According to PBEsol, tetragonal TiMoVCrC2 in P4mm, tetragonal has a unit cell volume (Z = 1) of 65.48 Å³.
According to PBE+D3(BJ), rhombohedral Ga3In2PAs4 in R3m, rhombohedral (remark: doubtful: the cell isn't fully relaxed) has a unit cell volume (hexagonal axes, 30 atoms) of 743.6 Å³.
At the r²SCAN+rVV10 level, rhombohedral TlAlTi3O8 in R-3m, rhombohedral shows a unit cell volume (hexagonal axes) of 592.8 Å³, a number of formula units Z of 3 and a volume per atom of 15.20 Å³.
According to PBE, CsHg5Cl11 in C2/m has a unit cell volume of 1187 Å³ and a number of atoms in the cell of 34.
According to PBEsol, triclinic Mg4Al3GaAs4O4 in P1, triclinic has a unit cell volume of 265.6 Å³ and a number of atoms in the cell of 16.
At the SevenNet-l3i5 (machine-learned potential) level, VWMoRu in F-43m shows a unit cell volume (Z = 4) of 239.9 Å³.
According to PBEsol, MgIn2SiO6 in R3 has a unit cell volume (hexagonal axes) of 312.8 Å³ and a number of atoms in the cell of 30.
At the PET-OMat-S+D3(BJ) (machine-learned potential) level, tetragonal Cd2MgSe3 in I-4m2, tetragonal shows a unit cell volume (Z = 2) of 332.4 Å³.
According to PBEsol, Mg2PbHg4Se7 in R3m has a unit cell volume (hexagonal axes, Z = 3) of 1234 Å³ and a volume per atom of 29.38 Å³.
According to r²SCAN+rVV10, monoclinic VPdCuP2 in P21/m, monoclinic has a unit cell volume of 137.0 Å³, a number of formula units Z of 2 and a volume per atom of 13.70 Å³.
According to PET-OMAD-S (machine-learned potential), hexagonal TaC2 in P6/mmm, hexagonal has a unit cell volume of 26.54 Å³ and a number of formula units Z of 1.
According to PBE, K2Na3LiBi2 in Pn-3m has a unit cell volume of 481.9 Å³ and a number of formula units Z of 2.